{"compound": "TaPt12Sn3", "space_group": "P4/mmm", "method": "r2SCAN", "Ta 5d partial density of states at the Fermi level per eV per Ta atom": 0.22, "Pt 5d partial density of states at the Fermi level per eV per Pt atom": 0.17, "Sn 5s partial density of states at the Fermi level per eV per Sn atom": 0.005, "Sn 5p partial density of states at the Fermi level per eV per Sn atom": 0.24}
{"compound": "AlNi3La2Si4", "space_group": "P-4m2, No. 115", "method": "r2SCAN", "La 5d partial density of states at the Fermi level per eV per La atom": 0.49, "La 4f partial density of states at the Fermi level per eV per La atom": 0.081, "Ni 3d partial density of states at the Fermi level per eV per Ni atom": 0.39, "Al 3p partial density of states at the Fermi level per eV per Al atom": 0.11, "Si 3p partial density of states at the Fermi level per eV per Si atom": 0.26}
{"compound": "AlMg11Sr", "space_group": "C2/m, No. 12", "method": "r2SCAN", "Sr 4d partial density of states at the Fermi level per eV per Sr atom": 0.95, "Al 3p partial density of states at the Fermi level per eV per Al atom": 0.44}
{"compound": "Hf2MoFe5B2", "space_group": "P4/mbm", "method": "r2SCAN", "Hf 5d partial density of states at the Fermi level per eV per Hf atom": 0.13, "Mo 4d partial density of states at the Fermi level per eV per Mo atom": 0.12, "Fe 3d partial density of states at the Fermi level per eV per Fe atom": 0.41, "B 2p partial density of states at the Fermi level per eV per B atom": 0.080}
{"compound": "CuNiLaSi2", "space_group": "I-4m2, No. 119", "method": "r2SCAN", "La 5d partial density of states at the Fermi level per eV per La atom": 0.53, "La 4f partial density of states at the Fermi level per eV per La atom": 0.074, "Ni 3d partial density of states at the Fermi level per eV per Ni atom": 0.55, "Cu 3d partial density of states at the Fermi level per eV per Cu atom": 0.12, "Si 3p partial density of states at the Fermi level per eV per Si atom": 0.28}
{"compound": "Al4Pt3RhLa2", "space_group": "P-4m2, No. 115", "method": "r2SCAN", "La 5d partial density of states at the Fermi level per eV per La atom": 0.97, "La 4f partial density of states at the Fermi level per eV per La atom": 0.10, "Rh 4d partial density of states at the Fermi level per eV per Rh atom": 0.36, "Pt 5d partial density of states at the Fermi level per eV per Pt atom": 0.23, "Al 3p partial density of states at the Fermi level per eV per Al atom": 0.59}
{"compound": "CoSc2B6", "space_group": "Pbam, No. 55", "method": "r2SCAN", "Sc 3d partial density of states at the Fermi level per eV per Sc atom": 0.37, "Co 3d partial density of states at the Fermi level per eV per Co atom": 0.62, "B 2p partial density of states at the Fermi level per eV per B atom": 0.11}
{"compound": "NiFeMn2N", "space_group": "P4/mmm, No. 123", "method": "r2SCAN", "Mn 3d partial density of states at the Fermi level per eV per Mn atom": 0.23, "Fe 3d partial density of states at the Fermi level per eV per Fe atom": 0.48, "Ni 3d partial density of states at the Fermi level per eV per Ni atom": 0.45, "N 2p partial density of states at the Fermi level per eV per N atom": 0.13}
{"compound": "Mg4Cu3", "space_group": "P6/mmm", "method": "r2SCAN", "Cu 3d partial density of states at the Fermi level per eV per Cu atom": 0.069}
{"compound": "SnLa6As2Te3", "space_group": "C2/m, No. 12", "method": "r2SCAN+rVV10", "Te 5s partial density of states at the Fermi level per eV per Te atom": 0.002, "Te 5p partial density of states at the Fermi level per eV per Te atom": 0.067}
{"compound": "Cu7Te4", "space_group": "P-3m1, No. 164", "method": "r2SCAN", "Cu 3d partial density of states at the Fermi level per eV per Cu atom": 0.14, "Te 5s partial density of states at the Fermi level per eV per Te atom": 0.005, "Te 5p partial density of states at the Fermi level per eV per Te atom": 0.46}
{"compound": "AgMgGd", "space_group": "P-62m, No. 189", "method": "r2SCAN", "Gd 5d partial density of states at the Fermi level per eV per Gd atom": 1.13, "Gd 4f partial density of states at the Fermi level per eV per Gd atom": 0.046, "Ag 4d partial density of states at the Fermi level per eV per Ag atom": 0.042}
{"compound": "InZnIrLa2", "space_group": "P21/m, No. 11", "method": "r2SCAN", "La 5d partial density of states at the Fermi level per eV per La atom": 0.62, "La 4f partial density of states at the Fermi level per eV per La atom": 0.079, "Ir 5d partial density of states at the Fermi level per eV per Ir atom": 0.31, "Zn 3d partial density of states at the Fermi level per eV per Zn atom": 0.012, "In 5s partial density of states at the Fermi level per eV per In atom": 0.018, "In 5p partial density of states at the Fermi level per eV per In atom": 0.70}
{"compound": "Al3ZnMg2", "space_group": "R-3m, No. 166", "method": "r2SCAN", "Zn 3d partial density of states at the Fermi level per eV per Zn atom": 0.018, "Al 3p partial density of states at the Fermi level per eV per Al atom": 0.39}
{"compound": "InTi4PN2", "space_group": "P-6m2, No. 187", "method": "r2SCAN", "Ti 3d partial density of states at the Fermi level per eV per Ti atom": 0.71, "In 5s partial density of states at the Fermi level per eV per In atom": 0.007, "In 5p partial density of states at the Fermi level per eV per In atom": 0.13, "P 3p partial density of states at the Fermi level per eV per P atom": 0.079, "N 2p partial density of states at the Fermi level per eV per N atom": 0.031}
{"compound": "WTi3", "space_group": "P21/m, No. 11", "method": "r2SCAN", "Ti 3d partial density of states at the Fermi level per eV per Ti atom": 1.40, "W 5d partial density of states at the Fermi level per eV per W atom": 0.67}